Computed values

Calculations on a-Al-Si-O-N (cation ratio Al:Si = 55:45, N/(N+O) = 0.29) with r2SCAN+rVV10 (remark: a learned potential made the glass) yield a k$_{min}$(300 K) in the Cahill-Pohl model of 1.4 W/(m·K), a Cahill–Pohl κ$_{min}$(T → ∞) of 1.9 W/(m·K), a longitudinal wave velocity of 8.22 km/s and a shear wave velocity of 4.62 km/s.

With r2SCAN+rVV10, we obtain for amorphous Ta73Ti17Si10 oxide (remark: a learned potential made the glass) a k$_{min}$(300 K) in the Cahill-Pohl model of 0.83 W/(m·K), a Cahill–Pohl κ$_{min}$(T → ∞) of 0.91 W/(m·K), a longitudinal wave velocity of 4.39 km/s and a shear wave velocity of 2.42 km/s.

With r2SCAN+rVV10, we obtain for a-Ge–Sb–Se (35 at.% Ge, 14 at.% Sb and 51 at.% Se) (remark: a learned potential made the glass; its conductivities tend to be high) a k$_{min}$(300 K) in the Cahill-Pohl model of 0.32 W/(m·K), a Cahill–Pohl κ$_{min}$(T → ∞) of 0.33 W/(m·K), a longitudinal wave velocity of 2.60 km/s and a shear wave velocity of 1.42 km/s.

Calculations on a-Ge–As–Te (50 at.% Ge, 12 at.% As and 38 at.% Te) with r2SCAN+rVV10 (remark: a learned potential made the glass; its conductivities tend to be high) yield a k$_{min}$(300 K) in the Cahill-Pohl model of 0.35 W/(m·K), a Cahill–Pohl κ$_{min}$(T → ∞) of 0.36 W/(m·K), a longitudinal wave velocity of 2.89 km/s and a shear wave velocity of 1.61 km/s.

With r2SCAN+rVV10, we obtain for amorphous Al56Hf29La15 oxynitride with 13% N (remark: a learned potential made the glass) a k$_{min}$(300 K) in the Cahill-Pohl model of 1.0 W/(m·K), a Cahill–Pohl κ$_{min}$(T → ∞) of 1.2 W/(m·K), a longitudinal wave velocity of 5.55 km/s and a shear wave velocity of 2.92 km/s.

With r2SCAN+rVV10, we obtain for a-La-Hf-O-N (cation ratio La:Hf = 54:46, N/(N+O) = 0.33) (remark: a learned potential made the glass) a k$_{min}$(300 K) in the Cahill-Pohl model of 0.72 W/(m·K), a Cahill–Pohl κ$_{min}$(T → ∞) of 0.77 W/(m·K), a longitudinal wave velocity of 4.35 km/s and a shear wave velocity of 2.22 km/s.

With r2SCAN+rVV10, we obtain for a-Hf$_{0.59}$Ge$_{0.22}$Ta$_{0.19}$O$_{x}$ (remark: a learned potential made the glass) a k$_{min}$(300 K) in the Cahill-Pohl model of 0.85 W/(m·K), a Cahill–Pohl κ$_{min}$(T → ∞) of 0.93 W/(m·K), a longitudinal wave velocity of 4.41 km/s and a shear wave velocity of 2.34 km/s.

With r2SCAN+rVV10, we obtain for a-As–Se–S (19 at.% As, 37 at.% Se and 44 at.% S) (remark: a learned potential made the glass; its conductivities tend to be high) a k$_{min}$(300 K) in the Cahill-Pohl model of 0.26 W/(m·K), a Cahill–Pohl κ$_{min}$(T → ∞) of 0.27 W/(m·K), a longitudinal wave velocity of 2.20 km/s and a shear wave velocity of 1.14 km/s.

With r2SCAN+rVV10, we obtain for a-Y$_{0.49}$Hf$_{0.28}$Ta$_{0.23}$O$_{x}$ (remark: a learned potential made the glass) a k$_{min}$(300 K) in the Cahill-Pohl model of 0.89 W/(m·K), a Cahill–Pohl κ$_{min}$(T → ∞) of 0.99 W/(m·K), a longitudinal wave velocity of 4.89 km/s and a shear wave velocity of 2.52 km/s.

With r2SCAN+rVV10, we obtain for amorphous Hf63Al37 oxide (remark: a learned potential made the glass) a k$_{min}$(300 K) in the Cahill-Pohl model of 1.0 W/(m·K), a Cahill–Pohl κ$_{min}$(T → ∞) of 1.2 W/(m·K), a longitudinal wave velocity of 5.25 km/s and a shear wave velocity of 2.78 km/s.

With r2SCAN+rVV10, we obtain for a-Ge–Sb–Se (25 at.% Ge, 18 at.% Sb and 57 at.% Se) (remark: a learned potential made the glass; its conductivities tend to be high) a k$_{min}$(300 K) in the Cahill-Pohl model of 0.29 W/(m·K), a Cahill–Pohl κ$_{min}$(T → ∞) of 0.29 W/(m·K), a longitudinal wave velocity of 2.38 km/s and a shear wave velocity of 1.31 km/s.

Calculations on a-Hf$_{0.58}$Ti$_{0.21}$Si$_{0.11}$Y$_{0.1}$O$_{x}$ with r2SCAN+rVV10 (remark: a learned potential made the glass) yield a k$_{min}$(300 K) in the Cahill-Pohl model of 0.95 W/(m·K), a Cahill–Pohl κ$_{min}$(T → ∞) of 1.1 W/(m·K), a longitudinal wave velocity of 5.03 km/s and a shear wave velocity of 2.58 km/s.